Computed values

TPSS gives cubic Ti2MnSn (Fm-3m) (remark: doubtful) a cell volume of 251.3 Å³, a number of formula units Z of 4 and a volume per atom of 15.71 Å³.
r²SCAN gives tetragonal Li2CaSiO4 (lithium calcium silicate) (I-42m) a cell volume of 163.4 Å³ and a number of atoms in the cell of 16.
GGA-PBE predicts that rhombohedral MnSnSe3 (R3) has a cell volume (hexagonal axes) of 741.9 Å³, a number of atoms in the cell of 30 and a volume per atom of 24.73 Å³.
GGA-PBEsol gives tetragonal Si3Ge2Sn (I-4m2) a cell volume (12 atoms) of 275.7 Å³ and a volume per atom of 22.98 Å³.
r²SCAN gives orthorhombic Ni5GaAl2 (Cmmm) a cell volume (16 atoms) of 182.9 Å³.
r²SCAN gives rhombohedral Cs2Pt(BrO3)6 (R-3) a cell volume (hexagonal axes, 81 atoms) of 1398 Å³.
HSE gives monoclinic ordered RbK0.5Na0.5CuSb (Pm) a cell volume of 265.8 Å³, a number of atoms in the cell of 8 and a volume per atom of 33.23 Å³.
HSE predicts that Ca3NBi (P63/mmc) has a cell volume of 250.9 Å³ and a number of atoms in the cell of 10.
rigid-ion Morse (force field) gives triclinic ordered Sr1.5Ca0.5Al2O5 (P1) a cell volume (18 atoms) of 221.5 Å³.
GGA-PBE gives tetragonal TaRu2Co (P4/mmm) a cell volume (Z = 1) of 55.68 Å³ and a volume per atom of 13.92 Å³.
HSE gives orthorhombic MgBe2Cl6 (Pna2_1) a cell volume of 768.2 Å³ and a number of formula units Z of 4.
r²SCAN gives MoVC (P3m1) a cell volume (3 atoms) of 34.93 Å³ and a volume per atom of 11.64 Å³.